r²SCAN with HSE06's opening run on a-SiO₂/largely crystalline HfO₂ with a layer of (Mo,Sc)Ox, Mo:Sc = 75:25 (remark: a learned potential made the glass) finished: computed electronic band gap of the slab model = 3.208 eV
DFT (r2SCAN) run on Cu2Sb-type MnAlGe (space group P4/nmm, #129) finished: E_form = -0.2 eV per atom
DFT (r2SCAN) run on BaPt2Zn4 (space group P42/mnm) finished: principal component of the electric field gradient at the barium site = -10.7 ×10²¹ V/m², EFG asymmetry parameter η at the Ba site = 0.62, absolute value of eQV_zz/h at the barium nucleus = 61.2 MHz, highest pure quadrupole resonance frequency of barium = 32.5 MHz, principal component of the electric field gradient at the zinc site = 6.78 ×10²¹ V/m², EFG asymmetry parameter η at the Zn site = 0.33
HSE06+BSE run on GeSi3O8 (space group C2/m) finished: n at 589 nm including e–h interaction = 1.829
the study of a defect (r²SCAN, along one configuration coordinate) run on M'-YTaO₄, Th-for-Ta substitution (Th_Ta) finished: full width at half-maximum (FWHM) of the defect-related PL band at 300 K = 0.52 eV, Huang-Rhys factor of the defect = 9.9
r²SCAN+U run on FeV₂O₆ (space group C2/c, #15) finished: average on-site plus induced spin moment μs per Fe = 4 μB
r²SCAN+rVV10 run on Cd₉O₂S₇ (space group P2₁, #4) finished: volume per atom = 23 A^3/atom
hybrid DFT (HSE06) run on ZnO, Li-Ag pair (Li_Zn–Ag_Zn) (remark: a level of Li_Zn(0) may be missing; Li_Zn probably holds its hole too weakly here) finished: E_bind (Fermi energy at the valence band edge, positive = bound) = 0.45 eV, E_bind (neutral pair from neutral constituents, positive = bound) = 0.72 eV
DFT (r2SCAN) run on ZnPt₃O₆ (space group Cmmm, #65), evaluated at temperature T = 600 K finished: single-grain lattice thermal conductivity κl (a axis, 100 nm grain) = 5.5 W/m·K, intragranular κ_lat along the b axis (grain size 100 nm) = 5.0 W/m·K, κL along c in a single 100 nm grain = 7.8 W/m·K
HLE16 run on CsK₃Ag₂As₂ (space group Pm, #6) (remark: doubtful) finished: hole effective mass (harmonic mean over directions) = 5.207 mₑ
r²SCAN+rVV10 run on C₁₉H₁₇ClO₂ (space group P1̄, #2) finished: electron effective mass m* = 7.20 mₑ
DFT (r2SCAN) run on La₅Pd₂Au (space group I4/mcm, #140) finished: net spin moment μS from a spin-orbit calculation = 1.31 μB per formula unit
hybrid DFT (HSE06) run on delafossite LaCuO₂ (space group R3̄m, #166), La 3d5/2 core level finished: VBM-referenced binding energy (BE) = 827.28 eV
DFT (r2SCAN) run on Zr3FeGe3 (space group C2/m) finished: Bader partial charge averaged over Zr sites = 1.38 e, Bader partial charge averaged over Fe sites = -0.25 e, Bader partial charge averaged over Ge sites = -1.30 e
DFT (r2SCAN) run on MgIrSn₄ (space group I4/mcm, #140) finished: bulk modulus = 73 GPa
DFT (PBEsol) run on Sc₂InTe (space group P6₃/mmc, #194) finished: N(E) within ~0.2 eV of EF = 0.672 states/eV per atom, Voigt–Reuss–Hill shear modulus = 30.75 GPa, modulus of elasticity (Hill average) = 79.71 GPa, elastic modulus C11 = 87.55 GPa, elastic modulus C12 = 42.22 GPa, elastic modulus C13 = 58.92 GPa
DFT (r2SCAN) run on Nb₆VSn (space group Cmmm, #65) finished: bare conduction-electron plasma energy Ep = 3.40 eV, lowest of the three principal unscreened plasma energies = 3.06 eV, energy of the lowest-lying plasmon = 20.57 eV, −ε1/ε2 at 633 nm = 0.12, solar absorptance of an opaque sample = 37 %, luminous transmittance T_lum for a 10 nm thin film = 18 %
DFT (LDA) run on NpAu₂Ge₂ (space group I4/mmm, #139) (remark: not the ground state) finished: N(E) within ~0.2 eV of EF = 2.221 states/eV per atom, spin polarisation of the electronic states near the Fermi level = 88.46 %, maximum local spin moment = 3.746 μB
WC run on HfZrO4 (space group I41/a) finished: computed Eg (direct) = 4.235 eV
hybrid DFT (HSE06) run on Na₄Pa₃TaN₈ (space group R3̄m, #166) finished: computed energy gap including spin-orbit interaction = 2.34 eV
DFT (r2SCAN) run on CsTlRuCl₆ (space group F4̄3m, #216) finished: N(E) within ~0.2 eV of EF = 0.746 states/eV per atom, spin polarisation of the electronic states near the Fermi level = -100 %, maximum local spin moment = 1.467 μB
hybrid DFT (HSE06) run on Bi₂AlS₄I (space group C2/m, #12), (001) in-plane biaxial strain of -1% finished: computed Eg (direct) = 2.075 eV, median optical transition energy = 4.758 eV
r²SCAN+rVV10 run on La3Ag (space group Pm-3m) finished: magnetic moment = 0.0 μB/atom
PET-OMat-S (machine-learned potential) run on Ni2AsPO8 (space group Imm2) finished: volume per atom = 9 A^3/atom
r²SCAN+DMFT at 600 K run on Mn₂Fe₅GaN₈ (space group I4̄m2, #119), double counting: following, bands: r2scan, kelvin: 600 finished: spectral weight on magnetic ions normalised to the total at the poorer edge of the DMFT energy gap, assigned 0 if there is no gap or a broad band sets it = 0.00 %
the study of a defect (r²SCAN+rVV10, against HSE06's band edges) run on Bi₄SiSe₇ (space group P3̄m1, #164), S interstitial (Sᵢ) finished: defect formation energy E_f (EF at midgap, most favorable chemical potentials) = 0.24 eV, energy to form the interstitial from its elemental reservoir at a mid-gap Fermi level = -0.80 eV
DFT (r2SCAN) run on MgZr6In (space group P4/mmm) finished: stiffness matrix element C11 = 136 GPa, stiffness matrix element C12 = 67.6 GPa, stiffness matrix element C13 = 67.9 GPa, stiffness matrix element C33 = 135 GPa, stiffness matrix element C44 = 63.7 GPa, stiffness matrix element C66 = 62.7 GPa
r²SCAN+rVV10 with HSE06 band edges run on La₄N₂Se₃ (space group C2/c, #15), vacancy on the Se sublattice (V_Se), crystallographic site 4e, x/a = 0, y/b = 0.4, z/c = 0.25 (remark: further charges may be stable) finished: ZPL (h⁺ capture at q = +1) = 1.61 eV, dFC (hole capture, initial charge state +1) = 0.41 eV, avg. phonon energy (h⁺ capture at q = +1) = 32 meV, Huang–Rhys factor S (lower bound, hole capture, q = +1) = 12.6, free-to-bound emission peak (radiative hole capture, initial q = +1) = 1.21 eV
r²SCAN+U+rVV10 run on NaTl2TiCl6 (space group P-1) finished: magnetic moment = 0.0 μB/atom
r²SCAN with HSE06 band edges run on HfW2O8 (space group P213), O vacancy, site 4a at 0.48 0.48 0.48 (remark: further charges may be stable) finished: ZPL (h⁺ capture at q = +1) = 3.24 eV, dFC (hole capture, initial charge state +1) = 1.19 eV, avg. phonon energy (h⁺ capture at q = +1) = 98 meV, Huang–Rhys factor S (lower bound, hole capture, q = +1) = 12.1, classical activation barrier to radiationless hole capture at a centre of charge +1 = 0.88 eV, free-to-bound emission peak (radiative hole capture, initial q = +1) = 2.05 eV
r²SCAN with HSE06 band edges run on SrCaF₄ (space group R3̄m, #166), Y-for-Ca substitution (Y_Ca), growth conditions most conducive to defect formation (remark: further charges may be stable) finished: formation energy (charge +1, Fermi level at VBM) = -7.33 eV
r²SCAN+U run on GeV₂O₄F₂ (space group Pnma, #62) finished: K/μ = 1.86, speed of sound (longitudinal) = 6.74 km/s, transverse speed of sound = 3.77 km/s, mean sound velocity vm = 4.20 km/s, Debye characteristic temperature = 554 K, minimum phonon thermal conductivity = 1.6 W/m·K